LaCu2Zn5 in Immm
functional: r2SCAN
energy above the convex hull: 69 meV/atom
cohesive energy (E_coh): 2.62 eV/atom
DOS at the Fermi level: 0.46 per eV per atom
bare electronic specific heat coefficient γ: 8.64 mJ/(mol K²)
mass density: 7.32 g/cc